Simulation summary

monoclinic ordered Cs₀.₅Rb₀.₅H₂P (Pm) by r2SCAN+rVV10 -> unit-cell volume (8 atoms) 191.2 Å³
half-Heusler ScPtSb by rSCAN -> unit-cell volume (12 atoms) 256.5 Å³
orthorhombic Al₂AsSb (Pmn2₁) by DFT (LDA) -> unit-cell volume 201.6 Å³, number of formula units Z 2
orthorhombic CsLaCdSe₃ (Cmcm) by hybrid DFT (HSE06) -> unit-cell volume (Z = 4) 838.5 Å³
rhombohedral Pt (R3̄m) by PET-OMat-S (machine-learned potential) -> unit-cell volume (hexagonal axes, 9 atoms) 141.1 Å³
monoclinic InGaTe₃ (C2/m) by SevenNet-l3i5 (machine-learned potential) -> unit-cell volume 676.7 Å³, number of atoms in the cell 20
hexagonal Rb₂K₃AuP₂ (P6₃/mmc) by r2SCAN+rVV10 -> unit-cell volume (Z = 2) 530.9 Å³
ZrNbFe3Co (R3m) by DFT (r2SCAN) -> unit-cell volume (hexagonal axes, 18 atoms) 255.1 Å³
monoclinic GePb₃C₃Sn (Cm) by DFT (r2SCAN) -> unit-cell volume 332.8 Å³, number of formula units Z 2
RhIr8 (I4/mmm) by DFT (r2SCAN) -> unit-cell volume (Z = 2) 254.5 Å³
TiAl3-type TaPd₃ by BEEF-vdW -> unit-cell volume (Z = 2) 126.3 Å³
triclinic GaSe₂ (P1̄) by DFT (r2SCAN) -> unit-cell volume (Z = 2) 163.7 Å³
monoclinic ordered BSi₁.₅Ge₀.₅P (C2) by MACE-MPA-0 (machine-learned potential) -> unit-cell volume (16 atoms) 246.9 Å³
monoclinic Tl₂BiP₂S₇ (C2/c) by revTPSS -> unit-cell volume 2521 Å³, number of atoms in the cell 96, volume per atom 26.26 Å³
LiCaZrAu (F-43m) by DFT-PBEsol -> unit-cell volume (16 atoms) 331.3 Å³
tetragonal ordered AlP₀.₂₅As₀.₅Sb₀.₂₅ (I4̄) by PET-OMAD-S (machine-learned potential) -> unit-cell volume 378.1 Å³, number of atoms in the cell 16
PbSi5Ge3C3 (Cm) by DFT-PBEsol -> unit-cell volume 397.8 Å³, number of formula units Z 2
tetragonal Cs₂PdSe₈ (I4₁/acd) by optB86b-vdW -> unit-cell volume 2873 Å³, number of formula units Z 8, volume per atom 32.65 Å³
tetragonal Cr₃Ga₂ (P4/mbm) by DFT-PBEsol (remark: not the ground state) -> unit-cell volume (10 atoms) 127.9 Å³, volume per atom 12.79 Å³
trigonal TiNb₂Au₉ (P3̄m1) by r2SCAN+D3(BJ)-ATM -> unit-cell volume (12 atoms) 212.8 Å³
triclinic Li₄AlGa₃O₈ (P1) by DFT-PBEsol -> unit-cell volume 169.9 Å³, number of formula units Z 1
tetragonal AcZn₂VN₄ (I4̄2m) by MACE-MPA-0+D3(BJ) (machine-learned potential) -> unit-cell volume 206.9 Å³, number of formula units Z 2
rhombohedral CsTlPb₂Cl₆ (R3) by AM05 -> unit-cell volume (hexagonal axes) 1048 Å³, number of formula units Z 3, volume per atom 34.95 Å³
NaCl-type SrTe by PET-MAD-S 1.6 (machine-learned potential) -> unit-cell volume 299.4 Å³, number of atoms in the cell 8, volume per atom 37.43 Å³